Simulation summary

[DFT-r2SCAN] cubic fluorite tin dioxide: conventional cell volume = 130.9 Å³, number of atoms in the cell = 12
[PET-OMAD-S (machine-learned potential)] GaPSSe₃ in P1: unit-cell volume (6 atoms) = 146.5 Å³
[DFT-r2SCAN] NiAs-type chromium monotelluride: unit cell volume (4 atoms) = 94.96 Å³, volume per atom = 23.74 Å³
[r2SCAN+rVV10] K₂AgBSe₄ in P-1: unit cell volume = 428.0 Å³, number of atoms in the cell = 16
[AM05] tungsten: unit cell volume = 31.37 Å³, number of atoms in the cell = 2, volume per atom = 15.69 Å³
[MACE-MPA-0 (machine-learned potential)] Ta₃W₄Mo₂ in P-3m1: volume of the unit cell = 149.6 Å³, number of atoms in the cell = 9, volume per atom = 16.63 Å³
[DFT-r2SCAN] vacancy-ordered double perovskite cesium tellurium chloride in Fm-3m: cell volume = 1182 Å³, number of formula units Z = 4
[MACE-MPA-0 (machine-learned potential)] CsLuTe₂ in P6₃/mmc: unit cell volume (8 atoms) = 312.1 Å³
[PET-MAD-S 1.6 (machine-learned potential)] ordered Ga₀.₄Al₀.₆P₀.₄As₀.₆ in R3m: unit cell volume (hexagonal axes, 30 atoms) = 655.6 Å³
[MACE-MPA-0 (machine-learned potential)] WVO4 in I41md (remark: doubtful: it relaxed to a cell whose proportions differ from the given one's by over 8%): cell volume = 276.2 Å³, number of atoms in the cell = 24, volume per atom = 11.51 Å³
[DFT-PBEsol] CdZn₄SeTe₄ in R3m: unit-cell volume (hexagonal axes) = 838.5 Å³, number of formula units Z = 3, volume per atom = 27.95 Å³
[DFT-HSE06] CaMgZn in I4mm (remark: doubtful: it relaxed to a cell whose proportions differ from the given one's by over 8%): cell volume = 147.6 Å³, number of formula units Z = 2
[SevenNet-0 (machine-learned potential)] InGaSc2O6 in Cm: unit cell volume = 263.0 Å³, number of formula units Z = 2
[DFT-PBE] Mn₂Pt₃Ni₃ in P6₃/mmc: volume of the conventional unit cell = 215.0 Å³, number of atoms in the cell = 16
[DFT-PBEsol] CoNi2Sn4 in C2/m: volume of the conventional unit cell (14 atoms) = 243.0 Å³
[DFT-r2SCAN] Sc₇B₈O₃ in P-6m2: conventional cell volume = 187.0 Å³, number of atoms in the cell = 18
[PBE+U] EuAg2Cu9 in P63/mmc: unit cell volume (24 atoms) = 358.3 Å³, volume per atom = 14.93 Å³
[DFT-r2SCAN] Ba₂La₃Cu₄O₁₁ in I4mm: unit-cell volume = 560.4 Å³, number of formula units Z = 2, volume per atom = 14.01 Å³
[DFT-PBE] sodium bismuth fluoride in P4/mmm: volume of the conventional unit cell = 89.46 Å³, number of formula units Z = 1, volume per atom = 14.91 Å³
[SevenNet-l3i5 (machine-learned potential)] zinc metastannate in Pnma: conventional cell volume (20 atoms) = 230.0 Å³
[optB86b-vdW] tantalum tetrachloride in C2/m: cell volume V (20 atoms) = 487.0 Å³
[DFT-r2SCAN] Zr₂CrPd₉ in P4/mmm: conventional cell volume = 187.8 Å³, number of formula units Z = 1, volume per atom = 15.65 Å³
[r2SCAN+D4] SiH2Se in I-4: volume of the conventional unit cell = 615.4 Å³, number of atoms in the cell = 32, volume per atom = 19.23 Å³
[DFT-PBE] BaSrHfZrO₆ in Pmmm: unit cell volume = 146.8 Å³, number of formula units Z = 1, volume per atom = 14.68 Å³